Simulation summary

crystal	symmetry	theory	result
Ga1 Li1 P2 Sr1	C2/m, #12	DFT (r2SCAN)	electron density of states mass 1.0 m_e; effective density of conduction states at 300 K 2.6e+19 per cm³; distance to the next conduction band 0.53 eV; hole mass 0.47 m_e; hole density of states mass 1.6 m_e; effective density of valence states at 300 K 4.9e+19 per cm³
Ag3 Cs1 Sm2 Te5	Cmcm, #63	r²SCAN+rVV10	electron density of states mass 0.68 m_e; effective density of conduction states at 300 K 1.4e+19 per cm³; distance to the next conduction band 0.00 eV; hole mass 0.38 m_e; hole density of states mass 0.48 m_e; effective density of valence states at 300 K 8.4e+18 per cm³
C17H16O4S	Cc	r²SCAN+rVV10	electron density of states mass 12 m_e; effective density of conduction states at 300 K 1.1e+21 per cm³; distance to the next conduction band 0.00 eV; hole density of states mass 22 m_e; effective density of valence states at 300 K 2.6e+21 per cm³; distance to the next valence band 0.00 eV
Cs2CrI2Cl2	Cmce	r²SCAN+U+rVV10	electron density of states mass 4.4 m_e; effective density of conduction states at 300 K 2.3e+20 per cm³; distance to the next conduction band of its spin 0.00 eV; distance to the conduction bottom of the other spin 2.16 eV; hole mass 2.5 m_e; hole density of states mass 5.5 m_e